Simulation summary

Electron carriers in ordered Mg0.75Cd0.25O (Pmn21, orthorhombic) was studied in HSE06 with spin–orbit coupling, where its S at carrier concentration 1e+18 cm⁻³ and T = 300 K equals -358 μV/K, its S at carrier concentration 1e+19 cm⁻³ and T = 300 K equals -172 μV/K and its S at carrier concentration 1e+20 cm⁻³ and T = 300 K equals -50 μV/K.
Within non-SCC DFTB+LJ (tight binding), C28H16N2 (C2/c, monoclinic) (under 3 GPa pressure) is found to have a calculated band gap of 1.77 eV.
Within DFT-HSE06, a neutral Ti vacancy in Sc3Ti2TaN6 (C2/m) (36-atom cell, from the pure elements) (remark: doubtful: it includes the strain energy of another functional's geometry) is found to have a ΔE_f of 3.35 eV.
Within DFT-HSE06, MnP-type IrSi (Pnma) is found to have a calculated band gap of 0.00 eV.
W3Zn2CdGe6 (Fmmm, orthorhombic) was studied in PET-OMAD-S (machine-learned potential), where its ΔE_f equals 0.37 eV atom⁻¹.
Zr3TaRu4 (R-3m) was studied in DFT-r2SCAN, where its calculated band gap equals 0.00 eV.
Within DFT-r2SCAN, the (12-2) surface of Hg8Cd7PdO16 (P-1) is found to have a surface ionization energy of 5.01 eV.
interstitial chlorine at a graded SiO2/Si(110) interface (1.59×10¹⁴ atoms/cm²) was studied in DFT-HSE06 (remark: energies inside the insulator are largely the cost of charging the slab; a lone dopant may differ; an idealized interface; this method failed its lab check), where its E_rel of an interstitial in bulk Si vs. the main interface site equals 2.73 eV and its E(interstitial at interface) − E(main interface site) equals 0.00 eV.
Within DFT-PBEsol, GaAl2N3 (P63mc, hexagonal) (under 16 GPa pressure) is found to have a lowest zone-centre optic mode frequency (negative when imaginary) of 87.09 cm^-1, a lattice thermal conductivity (κ_xx + κ_yy + κ_zz)/3 at 300 K of 182.8 W m-1 K-1, a lattice thermal conductivity κ_⊥ (normal to c) at 300 K of 221.5 W m-1 K-1, a lattice thermal conductivity κ_L along c at 300 K of 105.5 W m-1 K-1 and a Tr(κ_L)/3 at 300 K with zero isotopic mass variance of 194.1 W m-1 K-1.
Y3VO6 (Ia-3, cubic) was studied in r2SCAN+U (remark: the magnetic order is undecided), where its largest local moment equals 1.62 μB, its net magnetization equals 0.17 T and its ferromagnetic stabilization energy relative to the lowest competing magnetic order equals 0.0 meV per magnetic atom.
Within PET-MAD-S 1.6 (machine-learned potential), Ga4N2AsSb (Pmm2, orthorhombic) is found to have a ΔE_f of -0.07 eV atom⁻¹.
LaI3 (Cmcm) was studied in SevenNet-l3i5+D3(BJ) (machine-learned potential), where its ΔE_f equals -1.89 eV atom⁻¹. As measured, it has a formation enthalpy of -699 kJ/mol (298 K).